{"formula": "PdCu4In", "sg": "Cmmm", "xc": "r²SCAN", "conventional cell volume (Z = 2) [Å³]": 164.0}